Computed values

Compound, Space group, Functional, Result
In2Ag9Ba, "R-3m, rhombohedral", r2SCAN, unit cell volume (hexagonal axes) 759.2 Å³; number of formula units Z 3
Ag5Pt, "P4/mmm, tetragonal", TM, unit cell volume (Z = 1) 98.38 Å³
ZrTiCu, P4/nmm, HSE06, unit cell volume 103.9 Å³; number of atoms in the cell 6; volume per atom 17.31 Å³
In6P2AsSb3, P3m1, PBEsol, volume of the unit cell (12 atoms) 364.1 Å³; volume per atom 30.35 Å³
Ni15CoFe4, "P4/mmm, tetragonal", MACE-MPA-0 (machine-learned potential), volume of the unit cell (20 atoms) 222.5 Å³; volume per atom 11.13 Å³
ErSmO3, "Pnma, orthorhombic", r2SCAN+rVV10, volume of the conventional unit cell (Z = 4) 281.8 Å³
orthorhombic calcium titanate, "Pnma, orthorhombic", r2SCAN, unit cell volume 224.3 Å³; number of formula units Z 4
Hg3PClI2, Pm, PBEsol, unit cell volume (7 atoms) 221.7 Å³
Mg6SeS5, "P31m, trigonal", PET-MAD-S 1.6 (machine-learned potential), cell volume (12 atoms) 279.4 Å³
Pd6Y2Sb3, "P-62m, hexagonal", r2SCAN, cell volume (11 atoms) 226.2 Å³
AlCu2Mo, "Cmmm, orthorhombic", r2SCAN, conventional cell volume 104.6 Å³; number of atoms in the cell 8
In3AuCu, "P2/m, monoclinic", r2SCAN, cell volume (Z = 2) 213.6 Å³; volume per atom 21.36 Å³
AuTa4C2S, "P-6m2, hexagonal", r2SCAN+D3(BJ), conventional cell volume (Z = 1) 111.8 Å³
OsTl2Cl3Br3, "Fmm2, orthorhombic", PBEsol, unit cell volume 960.0 Å³; number of formula units Z 4
CaGeCl4, "P4/nmm, tetragonal", rev-vdW-DF2, unit cell volume (Z = 2) 287.9 Å³
Ag4Ti3, "I4/mmm, tetragonal", PET-OMat-S (machine-learned potential), volume of the unit cell (Z = 2) 241.1 Å³
WZr2N3, "C2/m, monoclinic", r2SCAN, cell volume V (12 atoms) 136.2 Å³
Na2AgAuPb2Se4, P-1, SevenNet-l3i5 (machine-learned potential), cell volume V 286.7 Å³; number of formula units Z 1
MoCu2Te4, "I-42m, tetragonal", r2SCAN, conventional cell volume (Z = 2) 405.7 Å³
Cr2AuSbO4, "R-3m, rhombohedral", r2SCAN+U+rVV10, "unit-cell volume (hexagonal axes, 24 atoms) 305.3 Å³; volume per atom 12.72 Å³"
Fe2PdNi5, Pbam, MACE-MPA-0 (machine-learned potential), unit cell volume 189.1 Å³; number of formula units Z 2
InBe2Si2N5, "Pc, monoclinic", r2SCAN, unit cell volume (80 atoms) 747.2 Å³; volume per atom 9.340 Å³
Al3GaN3Sb, "Cm, monoclinic", r2SCAN+SOC, volume of the conventional unit cell (16 atoms) 252.4 Å³
Sc2NbMo3, R-3m, PET-MAD-S 1.6 (machine-learned potential), unit cell volume (hexagonal axes) 335.6 Å³; number of atoms in the cell 18; volume per atom 18.64 Å³
SnTi2S6, "P-3m1, trigonal", rVV10, unit-cell volume (Z = 1) 189.3 Å³; volume per atom 21.03 Å³
In3Ba2Si, "Amm2, orthorhombic", HSE06, unit cell volume (Z = 2) 402.8 Å³; volume per atom 33.57 Å³
cubic double perovskite barium zinc tungstate, -, r2SCAN, unit cell volume (40 atoms) 536.8 Å³
ScGeTe3, "P-31m, trigonal", SCAN+rVV10, unit-cell volume (Z = 2) 312.1 Å³
trigonal tellurium, -, HSE06, volume of the unit cell (3 atoms) 109.5 Å³
AlMo2Sc2C2N, "P6_3/mmc, hexagonal", PBEsol, conventional cell volume 194.7 Å³; number of atoms in the cell 16
ZnNi5Te, "P4/mmm, tetragonal", r2SCAN, cell volume V (Z = 1) 90.65 Å³
SnCuO2, P21/m, PBEsol, unit cell volume 103.8 Å³; number of formula units Z 2